| compound | symmetry | method | remark | result |
|---|---|---|---|---|
| Ag3BrF5 | C2/m | DFT-r2SCAN | - | volume of the conventional unit cell 594.4 Å³; number of atoms in the cell 36; volume per atom 16.51 Å³ |
| CuTa2O6 | Cmmm | DFT-PBEsol | - | cell volume 409.0 Å³; number of atoms in the cell 36; volume per atom 11.36 Å³ |
| ZnMnSnO4 | P4122 | DFT-r2SCAN | - | conventional cell volume (Z = 4) 336.0 Å³; volume per atom 12.00 Å³ |
| Sr2LaTaN4 | C2/m | DFT-PBE | - | unit cell volume 255.2 Å³; number of atoms in the cell 16; volume per atom 15.95 Å³ |
| Ba3Mg3AsP2H3 | R3 | DFT-HSE06 | - | cell volume (hexagonal axes, Z = 3) 775.9 Å³; volume per atom 21.55 Å³ |
| Na3PO4 | I-42m | DFT-r2SCAN | - | cell volume 215.8 Å³; number of atoms in the cell 16; volume per atom 13.49 Å³ |
| BaFI | P-6m2 | DFT-r2SCAN | - | unit cell volume (3 atoms) 90.78 Å³; volume per atom 30.26 Å³ |
| AgHg2InSe2S2 | P1 | DFT-r2SCAN | - | unit cell volume 432.3 Å³; number of atoms in the cell 16; volume per atom 27.02 Å³ |
| MgZnPF | P-6m2 | PET-MAD-S 1.6+D3(BJ) (machine-learned potential) | - | volume of the unit cell 67.60 Å³; number of atoms in the cell 4; volume per atom 16.90 Å³ |
| double perovskite Sr2YTaO6 | - | DFT-HSE06 | - | unit-cell volume (20 atoms) 280.6 Å³; volume per atom 14.03 Å³ |
| DySc2Ta3N6 | P63/mcm | DFT-r2SCAN | - | unit-cell volume 268.3 Å³; number of atoms in the cell 24 |
| Ta2Si | I4/mcm | DFT-r2SCAN | - | unit-cell volume (Z = 4) 192.1 Å³; volume per atom 16.01 Å³ |
| Sc2In3AlN6 | P3m1 | N12 | - | volume of the unit cell 134.6 Å³; number of atoms in the cell 12 |
| Ca2AlGaTa2O10 | C2 | DFT-r2SCAN | - | unit cell volume (32 atoms) 408.8 Å³; volume per atom 12.77 Å³ |
| VFe3 | Pm-3m | DFT-r2SCAN | doubtful | conventional cell volume (Z = 1) 48.56 Å³; volume per atom 12.14 Å³ |
| Rb2TeI6 | Fm-3m | DFT-r2SCAN | - | cell volume V (36 atoms) 1630 Å³ |
| SbAsTe3 | Pnma | r²SCAN+D3(BJ) | - | unit cell volume (Z = 4) 629.7 Å³; volume per atom 31.49 Å³ |
| LaMnSi | P4/nmm | DFT-r2SCAN | - | unit cell volume 133.1 Å³; number of atoms in the cell 6 |
| NbRu5C4 | P4/mmm | PET-OMat-S (machine-learned potential) | - | unit cell volume 110.0 Å³; number of atoms in the cell 10 |
| CaCrBr6 | R-3 | r²SCAN+rVV10 | - | conventional cell volume (hexagonal axes) 669.5 Å³; number of atoms in the cell 24 |
| RuOsP8 | P-31c | DFT-r2SCAN | - | cell volume (20 atoms) 299.4 Å³ |
| rock-salt PbSe | - | DFT-PBEsol | - | unit cell volume (8 atoms) 226.6 Å³ |
| rock-salt BaS | Fm-3m | DFT-r2SCAN | - | cell volume V 266.9 Å³; number of atoms in the cell 8 |
| CrSBr | Pmmn | vdW-DF | - | unit cell volume (6 atoms) 145.8 Å³ |
| C10H8N2O2Se | P-1 | r²SCAN+D3(BJ) | - | unit cell volume 466.5 Å³; number of formula units Z 2; volume per atom 10.14 Å³ |
| ScIn2GaN4 | C2/m | DFT-PBEsol | - | unit cell volume 183.0 Å³; number of formula units Z 2 |
| Ni3B | Pnma | DFT-PBEsol | - | volume of the conventional unit cell 145.4 Å³; number of atoms in the cell 16 |
| PdAuAgCu | P4mm | EAM (force field) | doubtful: it relaxed to a cell whose proportions differ from the given one's by over 8% | unit cell volume 60.56 Å³; number of atoms in the cell 4; volume per atom 15.14 Å³ |
| AlB6N7 | Fmm2 | GFN1-xTB (tight binding) | - | cell volume (Z = 4) 571.2 Å³; volume per atom 10.20 Å³ |
| InGaN2 | P3m1 | DFT-r2SCAN | - | unit cell volume 108.4 Å³; number of formula units Z 2; volume per atom 13.55 Å³ |
| NiAs-type PtSn | P63/mmc | DFT (LDA) | - | cell volume 79.36 Å³; number of atoms in the cell 4 |
| HfPtNiGa | F-43m | PET-OMat-S (machine-learned potential) | - | volume of the conventional unit cell 248.2 Å³; number of formula units Z 4; volume per atom 15.51 Å³ |